DFT-r2SCAN run on Y₂MgZn₄Ga₃ [P4̄m2] finished: average interband contribution to Im(ε) in the 800–2500 nm range = 29
DFT-r2SCAN run on Ag₄AuZn [Amm2] finished: average interband contribution to Im(ε) in the 800–2500 nm range = 37
DFT-r2SCAN run on Zr₅CBi₃ [P6₃/mcm] finished: average interband contribution to Im(ε) in the 800–2500 nm range = 34
DFT-r2SCAN run on Ta₃MoCo₂ [Fmm2] finished: average interband contribution to Im(ε) in the 800–2500 nm range = 53
DFT-r2SCAN run on Zr₅Ru₄Ir [P4/mmm] finished: average interband contribution to Im(ε) in the 800–2500 nm range = 35
DFT-r2SCAN run on ZrRu₄Sn₃ [I4/mmm] finished: average interband contribution to Im(ε) in the 800–2500 nm range = 19
DFT-r2SCAN run on MgIr₄Ga₃ [P4/mmm] finished: average interband contribution to Im(ε) in the 800–2500 nm range = 17
DFT-r2SCAN run on La₂NiRhSn₄ [Amm2] finished: average interband contribution to Im(ε) in the 800–2500 nm range = 23
DFT-r2SCAN run on Zr₄BiAsP₂ [P6̄m2] finished: average interband contribution to Im(ε) in the 800–2500 nm range = 36
DFT-r2SCAN run on Y₃CoAl₃Si₂ [P6̄2m] finished: average interband contribution to Im(ε) in the 800–2500 nm range = 15
DFT-r2SCAN run on Y₂NiGa [P4/mmm] finished: average interband contribution to Im(ε) in the 800–2500 nm range = 32
DFT-r2SCAN run on Hf₃NbB₄ [Amm2] finished: average interband contribution to Im(ε) in the 800–2500 nm range = 14